First-principles data

compound & symmetry & case & method & result \\
\hline
NbO₂I & Pnma & for T = 600 K & r²SCAN+rVV10 & phononic part of the thermal conductivity for heat flow along the crystallographic a axis 0.70 W/(m·K); phonon thermal conductivity along b 5.6 W/(m·K); lattice thermal conductivity along [001] 6.2 W/(m·K) \\
GaSCl & Pmn2₁ & for T = 600 K & r²SCAN+rVV10 & lattice thermal conductivity 1.4 W/(m·K); lattice thermal conductivity without isotope scattering 1.4 W/(m·K); lattice thermal conductivity at a grain size of 100 nm 1.3 W/(m·K); lattice contribution to the thermal diffusivity 0.83 mm²/s; CV/V 1.72 MJ/(m³ K); heat-capacity-weighted anharmonic linewidth (% of frequency) 4.3 \\
CaZnGe2O6 & C2/c & at 300 K & r²SCAN & phononic part of the thermal conductivity for heat flow along the crystallographic a axis 5.0 W/(m·K); phonon thermal conductivity along b 5.6 W/(m·K); lattice thermal conductivity along [001] 7.1 W/(m·K) \\
TiAuIn & F4̄3m & for T = 300 K & r²SCAN & lattice thermal conductivity 13 W/(m·K); lattice thermal conductivity without isotope scattering 13 W/(m·K); lattice thermal conductivity at a grain size of 100 nm 5.5 W/(m·K); lattice contribution to the thermal diffusivity 6.9 mm²/s; CV/V 1.90 MJ/(m³ K); heat-capacity-weighted anharmonic linewidth (% of frequency) 0.81 \\
KLaO₂ & R3̄m & for T = 300 K & r²SCAN & lattice thermal conductivity 4.7 W/(m·K); lattice thermal conductivity without isotope scattering 4.7 W/(m·K); lattice thermal conductivity at a grain size of 100 nm 3.5 W/(m·K); lattice contribution to the thermal diffusivity 2.3 mm²/s; CV/V 2.01 MJ/(m³ K); heat-capacity-weighted anharmonic linewidth (% of frequency) 3.5 \\
potassium hexahydroxostannate(IV) & R3̄ & for T = 300 K & r²SCAN & lattice thermal conductivity 2.5 W/(m·K); lattice thermal conductivity without isotope scattering 2.5 W/(m·K); lattice thermal conductivity at a grain size of 100 nm 2.1 W/(m·K); lattice contribution to the thermal diffusivity 1.1 mm²/s; CV/V 2.33 MJ/(m³ K) \\
Cu₂ZnO₄ & I4₁/amd & for T = 600 K & r²SCAN & lattice thermal conductivity 11 W/(m·K); lattice thermal conductivity without isotope scattering 12 W/(m·K); lattice thermal conductivity at a grain size of 100 nm 8.8 W/(m·K); lattice contribution to the thermal diffusivity 3.3 mm²/s; CV/V 3.49 MJ/(m³ K); heat-capacity-weighted anharmonic linewidth (% of frequency) 2.9 \\
MgZn3S4 & I-42m & at 600 K & r²SCAN & phononic part of the thermal conductivity for heat flow along the crystallographic a axis 8.2 W/(m·K); phonon thermal conductivity along b 8.2 W/(m·K); lattice thermal conductivity along [001] 8.2 W/(m·K) \\
Cd₄TeSe₃ & R3m & for T = 300 K & r²SCAN+rVV10 & phononic part of the thermal conductivity for heat flow along the crystallographic a axis 3.5 W/(m·K); phonon thermal conductivity along b 3.5 W/(m·K); lattice thermal conductivity along [001] 3.2 W/(m·K) \\
LiNdTi2O6 & Pmc21 & at 600 K & r²SCAN & lattice thermal conductivity 2.6 W/(m·K); lattice thermal conductivity without isotope scattering 2.6 W/(m·K); lattice thermal conductivity at a grain size of 100 nm 2.2 W/(m·K); lattice contribution to the thermal diffusivity 0.77 mm²/s; CV/V 3.41 MJ/(m³ K); heat-capacity-weighted anharmonic linewidth (% of frequency) 6.7 \\
magnesium zirconium trioxide & R3̄ & for T = 300 K & r²SCAN & phononic part of the thermal conductivity for heat flow along the crystallographic a axis 8.7 W/(m·K); phonon thermal conductivity along b 8.7 W/(m·K); lattice thermal conductivity along [001] 8.9 W/(m·K) \\
MgGa₂Te₄ & P4̄2m & for T = 600 K & r²SCAN+rVV10 & phononic part of the thermal conductivity for heat flow along the crystallographic a axis 3.1 W/(m·K); phonon thermal conductivity along b 3.1 W/(m·K); lattice thermal conductivity along [001] 1.6 W/(m·K) \\